DFT results

RuCoMg$_2$P$_2$ (Ibam, #72) was studied in r2SCAN, where its shear modulus equals 69.5 GPa, its Young's modulus equals 177 GPa, its Poisson's ratio ν equals 0.27, its crystallographic density D$_x$ equals 5.08 g/cc, its bulk modulus equals 128 GPa and its universal anisotropic index equals 0.13.
WO$_2$ (Fm-3m, #225) was studied in r2SCAN+U, where its shear modulus equals 189 GPa and its Young's modulus equals 471 GPa.